Computed values

* NbWS₄ (Cm): optB88-vdW cell volume (Z = 2) 225.6 Å³, volume per atom 18.80 Å³
* FeGe2 (I4/mcm): BEEF-vdW volume of the conventional unit cell 176.0 Å³, number of atoms in the cell 12
* MgZnS₂ (Cm): HSE06 unit cell volume 680.9 Å³, number of formula units Z 8
* Al5P4Sb (R3m): PET-OMat-S (machine-learned potential) unit cell volume (hexagonal axes, 30 atoms) 673.7 Å³